{"compound": "cubic SrCaRuH6", "space_group": "#216", "method": "HSE06+BSE", "refractive index at 589 nm including excitonic effects": 2.190}
{"compound": "trigonal K3ClBr2", "space_group": "#164", "system": "at a pressure of 2 GPa", "method": "HSE06+BSE", "refractive index at 589 nm including excitonic effects": 1.797}
{"compound": "CaAgRhH6", "space_group": "F-43m", "method": "HSE06+BSE", "refractive index at 589 nm including excitonic effects": 2.477}
{"compound": "trigonal CaZn7O8", "space_group": "#156", "method": "G0W0+BSE", "refractive index at 589 nm including excitonic effects": 2.073}
{"compound": "trigonal AlSiCN", "space_group": "#156", "system": "+2.4% isotropic strain within the (0001) plane", "method": "HSE06+BSE", "refractive index at 589 nm including excitonic effects": 2.531}
{"compound": "monoclinic C2H12F6N6Ti", "space_group": "#12", "system": "+2.4% isotropic strain within the (001) plane", "method": "G0W0+BSE", "refractive index at 589 nm including excitonic effects": 1.469}
{"compound": "trigonal Y3LuSc2O9", "space_group": "#156", "method": "HSE06+BSE", "refractive index at 589 nm including excitonic effects": 2.087}
{"compound": "PbZrO3", "space_group": "P21/m", "method": "HSE06+BSE", "refractive index at 589 nm including excitonic effects": 2.643, "expt.": "PbZrO3 (Pbam): refractive index 2.18 (at 589 nm, middle principal value)"}